At the rVV10 level, chlorothiazide form I (C7H6ClN3O4S2) ((001) biaxial strain, ε_∥ = +1.5%, ε_⊥ = 0) shows a strain energy of 0.603 meV/atom and a direction-averaged in-plane stress σ_ip (positive for tension) of 0.561 GPa. According to r2SCAN, HfTaIr6 (Fm-3m) has a calculated band gap E_g of 0.0 eV. At the r2SCAN level, Pd8AsTe2 (C2/m) shows an ε″ (interband, 3 eV) of 12 and an ε″ (interband, 5 eV) of 6.1. At the r2SCAN level, Sr2Zn3Al (Fmmm) shows a calculated band gap E_g of 0.0 eV. At the r²SCAN+rVV10 level, C4H8ClF2NO2 (P21/c) shows a NN H–O separation of 1.01 Å, a NN H–N separation of 1.03 Å, a NN C–H separation of 1.09 Å, a NN C–O separation of 1.22 Å, a NN C–F separation of 1.38 Å and a NN H–Cl separation of 1.93 Å. According to r²SCAN+rVV10, C4H5O3F3 (P-1) has an electron band mass of 13.00 m_0. According to r²SCAN+SOC, mobile electrons in PdP2O6 (C2/c) has a (PF/τ)_max (300 K) of 8.0 ×10¹⁰ W/(m K² s), a (PF/τ)_max (600 K) of 9.6 ×10¹⁰ W/(m K² s) and a (PF/τ)_max (900 K) of 8.3 ×10¹⁰ W/(m K² s). According to HSE06, Sc3Zn (I4/mmm) (remark: doubtful: it relaxed to a cell whose proportions differ from the given one's by over 8%) has a lowest zone-center optical phonon frequency (negative if imaginary) of 100.2 cm⁻¹.